[r2SCAN+rVV10] KYCuBr6 (C2): electron mass (along b) = 8.1 m_e, electron mass (along [101]) = 8.2 m_e, electron mass (at 3° from [10−1]) = 36 m_e